Calculated properties

With SCAN, we obtain for Rh3Pt (space group I4/mmm) a cell volume (Z = 2) of 110.5 Å³ and a volume per atom of 13.81 Å³. With r²SCAN, we obtain for Mg3InN3 (space group P42/nmc) a volume of the unit cell (56 atoms) of 745.9 Å³ and a volume per atom of 13.32 Å³. With revPBE, we obtain for L11 PtAg a conventional cell volume (hexagonal axes) of 100.9 Å³, a number of formula units Z of 3 and a volume per atom of 16.81 Å³. Calculations on BaCa4Co2N4 (space group P4/ncc) with r²SCAN yield a volume of the conventional unit cell (Z = 4) of 837.3 Å³ and a volume per atom of 19.03 Å³. With r2SCAN+U+rVV10, we obtain for Tl8Co3Cl14 (space group Ima2) a volume of the conventional unit cell (Z = 4) of 2882 Å³ and a volume per atom of 28.82 Å³. With PET-OMAD-S (machine-learned potential), we obtain for Cd2Si2P3As (space group C2) a cell volume (16 atoms) of 344.9 Å³ and a volume per atom of 21.56 Å³. Calculations on K2HfBr5Cl (space group I4mm) with r2SCAN+rVV10 yield a cell volume V of 560.9 Å³ and a number of atoms in the cell of 18. With MS2, we obtain for WNiSi4 (space group C2/m) a volume of the unit cell of 338.7 Å³ and a number of formula units Z of 4. With optPBE-vdW, we obtain for CaIr3B (space group Pm-3m) a unit cell volume of 75.61 Å³, a number of formula units Z of 1 and a volume per atom of 15.12 Å³. With PBEsol, we obtain for Co2P (space group Pnma) a volume of the unit cell of 122.6 Å³, a number of formula units Z of 4 and a volume per atom of 10.22 Å³. Calculations on Ru2PtAg (space group P3m1) with r²SCAN yield a unit cell volume of 178.3 Å³ and a number of atoms in the cell of 12. With PBEsol, we obtain for Hf2Si3C5 (space group I-4m2) a unit cell volume (Z = 2) of 246.5 Å³. With r2SCAN, at 300 K with vibrations, we obtain for Mg7Si4O14(OH)2 (space group C2) a unit cell volume of 546.9 Å³, a number of atoms in the cell of 58 and a volume per atom of 9.430 Å³. Calculations on KNCO (space group R3m) with r²SCAN yield a volume of the unit cell (hexagonal axes) of 236.7 Å³ and a number of formula units Z of 3. With r2SCANh, we obtain for Mg7BeAl16Ge8N32 (space group I-42m) a volume of the unit cell (Z = 2) of 1384 Å³. Calculations on cubic KCdF3 (space group Pm-3m) with PBE0 yield a cell volume V (5 atoms) of 85.85 Å³.